DFT results

| formula | symmetry | theory | formation energy [eV/atom] |
|---|---|---|---|
| ordered ScZrSe₀.₅S₂.₅ | Pm | DFT (r2SCAN) | -1.9 |
| Pb2CoWO6 | C2/m | r2SCAN+U | -1.7 |
| LiZrPtGa | F-43m | SCAN+rVV10 | -1.1 |
| K₃Nd₂SmSe₆ | C2/m | r2SCAN+rVV10 | -2.0 |
| YInOSe₂ | P4/nmm | SevenNet-l3i5 (machine-learned potential) | -1.7 |
| Pd₂CuAl | P4/mmm | DFT (r2SCAN) | -0.6 |
| ordered Ba₀.₆Sr₀.₄TiO₃ | C2/m | vdW-DF2 | -3.5 |
| Ba2PtGe | P21/m | DFT (r2SCAN) | -0.8 |